vacancy-ordered double perovskite Cs₂TiCl₆ by PBE -> volume of the unit cell 1202 Å³, number of atoms in the cell 36, volume per atom 33.38 Å³
BiCuO₃ [R3c] by r²SCAN -> volume of the unit cell (hexagonal axes) 351.3 Å³, number of formula units Z 6
InAl3AsSb3 [P3m1] by LDA -> volume of the unit cell 223.4 Å³, number of formula units Z 1
ordered Ga₀.₇₅Al₀.₂₅N [P3m1] by PBE -> volume of the unit cell 91.85 Å³, number of atoms in the cell 8
CaZnGa₄O₈ [F-43m] by PET-MAD-S 1.6 (machine-learned potential) -> volume of the unit cell 618.4 Å³, number of formula units Z 4
SnAlGe₂ [Pmm2] by PBEsol -> volume of the unit cell 81.11 Å³, number of atoms in the cell 4, volume per atom 20.28 Å³
NaRh₆Si₃B [P-6m2] by r²SCAN -> volume of the unit cell (Z = 1) 149.1 Å³, volume per atom 13.55 Å³
NiCu₅ [C2/m] by r²SCAN -> volume of the unit cell (Z = 2) 134.7 Å³